First-principles data

Within MACE-MPA-0 (machine-learned potential), Pb₂LaTaO₆ (R3̄) is found to have a bulk modulus of 98 GPa.
Within r2SCAN, defect chalcopyrite MnGa₂S₄ is found to have a bulk modulus of 45 GPa.